First-principles data

When Ni6Pt2LaCaB2 (space group #191) is calculated with PET-OMat-S (machine-learned potential), the unit cell volume is 164.4 Å³ and the number of atoms in the cell is 12.
When the Ti-Ag-Al compound Ti2AgAl3 (space group #65) is calculated with r2SCAN+SOC, the unit cell volume (Z = 2) is 192.2 Å³.
We ran r²SCAN on sillimanite (Al2SiO5) and found that its unit cell volume is 332.2 Å³ and its number of formula units Z is 4.
When Hg2MgZnSe4 (mercury magnesium zinc selenide) (space group #5) is calculated with r²SCAN, the unit cell volume is 429.6 Å³ and the number of atoms in the cell is 16.